Computed values

We ran MS-PBEl on Mg4ZnCd3Ga4 [P-43m] and found that its unit cell volume (12 atoms) is 257.5 Å³ and its volume per atom is 21.46 Å³. When Sc2CuRh3Si4 [C222] is calculated with DFT (PBEsol), the cell volume (20 atoms) is 299.8 Å³ and the volume per atom is 14.99 Å³. When Ag4IrCu [I422] is calculated with DFT-LDA, the volume of the unit cell (12 atoms) is 190.8 Å³. We ran r²SCAN+rVV10 on MoGa31Sn8Sb16Te7I [Cm] and found that its unit cell volume is 3734 Å³ and its number of formula units Z is 2. We ran HSE06+D3 on KPS2 [C2/c] and found that its cell volume is 869.4 Å³, its number of formula units Z is 8 and its volume per atom is 27.17 Å³. When BeZnGe2As4 [I-4, tetragonal] is calculated with DFT (PBEsol), the unit cell volume (16 atoms) is 334.9 Å³. When Ta2AgAl5 [P4/mmm, tetragonal] is calculated with BEEF-vdW, the cell volume V (8 atoms) is 132.9 Å³ and the volume per atom is 16.61 Å³. We ran WC on K2LiAs [R3m] and found that its cell volume V (hexagonal axes) is 371.8 Å³ and its number of atoms in the cell is 12.